First-principles data

Crystal; Symmetry; Case; Method; Remark; E_surf [J m⁻²]; experiment
Cs3Au2Br; P4/mmm; (101) surface, 8.0 Å film; HSE06; -; 0.26; -
TmZrGe₄; Amm2, no. 38; (111) surface plane; r2SCAN; -; 1.26; -
Hf₂Co₂Au; P4/mbm, no. 127; (100) surface plane, 10.4 Å film; r2SCAN+rVV10; doubtful: it includes the strain energy of another functional's geometry; 2.46; -
Gd3InN; Pm-3m; (210) surface; r2SCAN; -; 1.33; -
monoclinic double perovskite La₂MgHfO₆; -; (010) surface plane; r2SCAN; -; 1.30; -
CuPS; Pnma; (011) surface; r2SCAN; -; 0.47; -
SiO2; P61; (21-31) surface; r2SCAN; may be polar; 1.79; SiO2 (phase not stated): mean surface energy 0.287 J/m²
AlS₃O₉Cl₃; P-3, no. 147; (10-10) surface plane; r2SCAN+rVV10; -; 0.06; -
NaAuS; C2/m; (130) surface; r2SCAN; -; 0.27; -
Sc₆RuTe₂; P-62m, no. 189; (10-10) surface plane; LDA; -; 0.96; -
Ag₂Au₂AsF; Fdd2, no. 43; (010) surface plane, 3.6 Å film; PBEsol; -; 0.60; -
Bi-IV; -; (001) surface plane, terminated by a half-occupied layer of Bi, with Bi beneath; r2SCAN+rVV10; -; 0.49; Bi (phase not stated): mean surface energy 0.55 J/m² (523 K, approximate value)
ZrB₂P₂; P-6m2, no. 187; (10-13) surface plane; r2SCAN; -; 1.13; -
Ag₂Cu₃; R-3m, no. 166; (10-11) surface plane, 9.4 Å film; r2SCAN+D4; -; 1.39; -
Y6CoTe2; Amm2; (011) surface; r2SCAN; -; 0.63; -
MgWRh2; P4/mmm; (110) surface, 8.1 Å film; PET-OMat-S (machine-learned potential); -; 2.03; -